{"compound": "NaCl-type mercury telluride", "system": "(100) facet, top layer HgTe, then HgTe", "method": "r²SCAN+rVV10", "vacuum work function [eV]": 5.02, "experiment": "HgTe (F-43m): work function 5.9 eV"}
{"compound": "ZnCr2C", "space_group": "R-3m", "system": "(11-20) facet, d_slab = 8.4 Å", "method": "N12", "vacuum work function [eV]": 3.41}
{"compound": "WYC2", "space_group": "Pnma", "system": "(103) facet", "method": "DFT (r2SCAN)", "vacuum work function [eV]": 3.36}
{"compound": "Co3Ti4", "space_group": "R-3", "system": "(10-11) facet", "method": "DFT (r2SCAN)", "vacuum work function [eV]": 3.50}
{"compound": "AlPdY", "space_group": "Pnma", "system": "(101) facet, top layer YPd, then Y", "method": "DFT (r2SCAN)", "vacuum work function [eV]": 3.06}
{"compound": "In2Pt2PdZr3Mg", "space_group": "Amm2", "system": "(011) facet, top layer ZrPdIn, then Mg", "method": "DFT (r2SCAN)", "vacuum work function [eV]": 4.21}
{"compound": "Cu3Pt4", "space_group": "I4/mmm", "system": "(100) facet, d_slab = 6.8 Å", "method": "r²SCAN+SOC", "vacuum work function [eV]": 4.82}
{"compound": "Pd4Ca4Si3", "space_group": "C2/c", "system": "(001) facet, top layer half a layer of Si, then CaPd", "method": "DFT (r2SCAN)", "vacuum work function [eV]": 3.21}
{"compound": "Sn7Au2Ni4", "space_group": "C2/m", "system": "(100) facet, d_slab = 19.7 Å", "method": "DFT-PBEsol", "vacuum work function [eV]": 4.53}
{"compound": "SrCaInN", "space_group": "Cmcm", "system": "(110) surface, 10.6 Å film", "method": "MS-PBEl", "vacuum work function [eV]": 2.45}
{"compound": "InLa2Ge", "space_group": "Amm2", "system": "(010) facet, d_slab = 9.2 Å", "method": "HSEsol", "vacuum work function [eV]": 3.09}
{"compound": "Sc2YO4", "space_group": "Cmcm", "system": "(001) facet", "method": "DFT (r2SCAN)", "vacuum work function [eV]": 3.64}
{"compound": "Pt5W", "space_group": "Cmmm", "system": "(100) facet, d_slab = 3.9 Å", "method": "WC", "vacuum work function [eV]": 5.24}
{"compound": "Pt3Fe2", "space_group": "Fdd2", "system": "(100) facet, d_slab = 4.6 Å", "method": "DFT (r2SCAN)", "vacuum work function [eV]": 5.26}
{"compound": "Mo3Nb2Ta", "space_group": "P4/mmm", "system": "(100) facet, top layer TaNb2, then 3 Mo", "method": "DFT (r2SCAN)", "vacuum work function [eV]": 3.84}
{"compound": "GaMnV6", "space_group": "Pm-3", "system": "(110) facet, top layer 2 V, then MnGa", "method": "DFT (r2SCAN)", "vacuum work function [eV]": 4.04}
{"compound": "MgNiSi", "space_group": "P4/nmm", "system": "(100) surface, 3.8 Å film", "method": "DFT (r2SCAN)", "remark": "doubtful", "vacuum work function [eV]": 4.27}
{"compound": "Al3RuTa2", "space_group": "P63/mmc", "system": "(10-10) facet, d_slab = 4.4 Å", "method": "hybrid DFT (HSE06)", "vacuum work function [eV]": 3.92}
{"compound": "AlNd2Ge6", "space_group": "C2/m", "system": "(110) facet, top layer 2 Ge, then Ge", "method": "DFT (r2SCAN)", "vacuum work function [eV]": 4.12}
{"compound": "IrFe2", "space_group": "C2/m", "system": "(001) facet, d_slab = 17.5 Å", "method": "DFT (r2SCAN)", "vacuum work function [eV]": 4.75}
{"compound": "NbAu4", "space_group": "I4/mmm", "system": "(101) surface, 11.4 Å film", "method": "r²SCAN+SOC", "vacuum work function [eV]": 4.84}
{"compound": "LaYAl2", "space_group": "P4/mmm", "system": "(110) surface, 10.3 Å film", "method": "vdW-DF3-opt1", "vacuum work function [eV]": 3.20}
{"compound": "Fe14CoGe", "space_group": "Cmmm", "system": "(110) surface, ending in 4 Fe over Fe3Co", "method": "DFT (r2SCAN)", "vacuum work function [eV]": 4.00}
{"compound": "Zn4Ti3Mg", "space_group": "Pmmm", "system": "(011) facet, top layer TiZn, then TiZn and TiZn", "method": "DFT (r2SCAN)", "vacuum work function [eV]": 3.92}
{"compound": "ZnPt2NiSc4", "space_group": "R-3m", "system": "(0001) facet, top layer Zn, then Sc", "method": "DFT (r2SCAN)", "vacuum work function [eV]": 4.00}
{"compound": "211 MAX phase AlNb2C", "system": "(10-10) facet, top layer half a layer of C, then Nb2Al", "method": "DFT (r2SCAN)", "vacuum work function [eV]": 4.55}
{"compound": "NiCu3", "space_group": "Pmmn", "system": "(001) surface, 17.2 Å film", "method": "rev-vdW-DF2", "vacuum work function [eV]": 5.00}
{"compound": "Pd4Hf3P3", "space_group": "Pnma", "system": "(101) facet, top layer Pd (out of HfPd2), then P, Hf, Pd, Pd, Pd and Hf", "method": "DFT (r2SCAN)", "vacuum work function [eV]": 4.40}
{"compound": "AlCu4Si", "space_group": "P21/m", "system": "(10-3) facet", "method": "DFT (r2SCAN)", "vacuum work function [eV]": 4.59}
{"compound": "LaFe4P12", "space_group": "Im-3", "system": "(100) surface, ending in 4 P over 4 Fe", "method": "DFT (r2SCAN)", "vacuum work function [eV]": 4.95}
{"compound": "CuRh8", "space_group": "I4/mmm", "system": "(110) facet, d_slab = 11.3 Å", "method": "BEEF-vdW", "vacuum work function [eV]": 5.30}
{"compound": "RuTiSi", "space_group": "Ima2", "system": "(110) facet, top layer half a layer of Ru, then Ti", "method": "DFT (r2SCAN)", "vacuum work function [eV]": 3.86}